- LiTaN2 (I-42d, no. 122): Meep, on r2SCAN with the gap of HSE06 wire-grid polarizer extinction ratio at 248 nm 24.4 dB, wire-grid transmission for the passed polarisation at 248 nm 42 %
- RbNaIn2Te4 (P4/mcc, no. 124): Meep, on r2SCAN+rVV10 with the gap of HSE06 wire-grid polarizer extinction ratio at 248 nm 50.8 dB, wire-grid transmission for the passed polarisation at 248 nm 41 %